Computed values

ZrAu (P4/mmm)
functional: r²SCAN
net magnetization: 0.00 μB per atom

Lu2CoAl3 (P63/mmc)
functional: r²SCAN
net magnetization: 0.00 μB per atom

Ti6CN2 (P4_2/mnm)
functional: r²SCAN
net magnetization: 0.00 μB per atom

ScCu4Ga (F-43m)
functional: DFT-LDA
net magnetization: 0.00 μB per atom

Mg2Co2CuO5 (Amm2)
functional: GGA-PBEsol
remark: doubtful: it relaxed to a cell whose proportions differ from the given one's by over 8%
net magnetization: 0.37 μB per atom

Tl3VSb3Se8 (R-3m)
functional: r2SCAN+rVV10
net magnetization: 0.00 μB per atom

BaNi3 (P6_3/mmc)
functional: r²SCAN
net magnetization: 0.00 μB per atom

InGaSe2 (P-6m2)
functional: HSE06+D3
net magnetization: 0.00 μB per atom

1T-vanadium(IV) selenide
functional: r²SCAN
remark: the magnetic order is undecided
net magnetization: 0.36 μB per atom

Cu2Ta4O11 (C2/c)
functional: GGA-PBEsol
net magnetization: 0.00 μB per atom

SrCuF4 (I41/a)
functional: HSE
net magnetization: 0.17 μB per atom

Ba3NTe (Imma)
functional: r²SCAN
remark: the magnetic order is undecided
net magnetization: 0.19 μB per atom

U2BiN2 (I4/mmm)
functional: DFT-LDA
net magnetization: 0.60 μB per atom

calcite-type scandium orthoborate (R-3c)
functional: r2SCAN+rVV10
net magnetization: 0.00 μB per atom

Gd2VZnAs2O2 (P-4m2)
functional: r²SCAN
net magnetization: 0.37 μB per atom

BiCuO(AsO4) (P-1)
functional: r²SCAN
net magnetization: 0.00 μB per atom